HSE06+D3 gives Pt₃S₅Se₅Zr₂ in #156 a unit cell volume of 327.6 Å³ and a number of atoms in the cell of 15.
r²SCAN+SOC gives BiSbTi₂Zr₂ in #107 a unit cell volume of 253.7 Å³, a number of formula units Z of 2 and a volume per atom of 21.14 Å³.